According to PBE, ordered GaAs₀.₂₅P₀.₇₅ [P-43m] (remark: doubtful) has a static dielectric constant of 13.9.
Experiment gives unstrained AlF3 (R-3c) a static permittivity of 6. At the PBEsol level, AlF3 [Pm-3m] (-1.5% uniaxial strain along [001]) shows a static dielectric constant of 4.7.
At the PBEsol level, AgAlO2 [P63/mmc] (+4.5% biaxial strain in the (0001) plane, other dimensions held) shows a static dielectric constant of 10.8.
At the r2SCAN level, caesium tungstate (Cs₂WO₄) [Pnma] shows a static dielectric constant of 7.2.
At the PBE+D3(BJ) level, ordered MgCl₀.₅Br₁.₅ [P2/m] shows a static dielectric constant of 6.0.
At the r2SCAN level, RbNa3Mg4F12 [Cmcm] shows a static dielectric constant of 8.4.
Measurements on SnS2 (P-3m1) find a static permittivity of 17.8 (in the basal plane, infrared reflectivity). At the r2SCAN+rVV10 level, 2H-SnS2 [P-3m1] shows a static dielectric constant of 13.1.
At the PBE+D3(BJ) level, tetragonal bismuth(III) oxyiodide [P4/nmm] shows a static dielectric constant of 44.0.